Computed values

amorphous Si80Al20 oxynitride with 48% N was studied in r²SCAN+rVV10 (remark: a learned potential made the glass), where its Born effective charge averaged over Al atoms equals 2.79 e, its Born effective charge averaged over N atoms equals -2.22 e, its Born effective charge averaged over O atoms equals -1.88 e and its Born effective charge averaged over Si atoms equals 3.21 e.